Simulation summary

tetragonal YSc2Ge (space group No. 123) | DFT (r2SCAN) | mass per unit volume 4.42 g/cm3 | decomposition energy (negative if stable) 44 meV per atom | cohesive energy of the solid 4.61 eV atom⁻¹ | DOS(EF) 0.86 per eV per atom
rhombohedral barium magnesium carbonate (space group No. 166) | DFT (r2SCAN) | mass per unit volume 3.86 g/cm3 | decomposition energy (negative if stable) 2 meV per atom | cohesive energy of the solid 5.93 eV atom⁻¹; vs observed: BaMg(CO3)2 (norsethite): density = 3.838 g/cm³ (298 K, X-ray cell volume)
rhombohedral Li4Cr3MoO8 (space group No. 166) | hybrid DFT (HSE06) | mass per unit volume 4.70 g/cm3 | decomposition energy (negative if stable) 45 meV per atom
trigonal silver(I) tellurite (space group No. 147) | DFT (PBE) | mass per unit volume 6.56 g/cm3 | decomposition energy (negative if stable) 120 meV per atom | cohesive energy of the solid 3.26 eV atom⁻¹
orthorhombic Cr4NiB4H (space group No. 71) | DFT (r2SCAN) | mass per unit volume 6.38 g/cm3 | decomposition energy (negative if stable) 50 meV per atom | cohesive energy of the solid 4.86 eV atom⁻¹ | DOS(EF) 0.46 per eV per atom
orthorhombic ordered Mg0.5Cd0.5Se (space group No. 26) | r2SCAN+rVV10 | mass per unit volume 4.50 g/cm3 | decomposition energy (negative if stable) 12 meV per atom | cohesive energy of the solid 3.23 eV atom⁻¹
cubic SrMnF6 (space group No. 225) | r2SCAN+U | mass per unit volume 2.85 g/cm3 | decomposition energy (negative if stable) 48 meV per atom; vs observed: SrMnF6 (BaGeF6 type, R-3m): density = 4.43 g/cm³ (powder, X-ray density)
Sc6ZnGa (space group P4/mmm) | DFT (r2SCAN) | mass per unit volume 3.82 g/cm3 | cohesive energy of the solid 3.80 eV atom⁻¹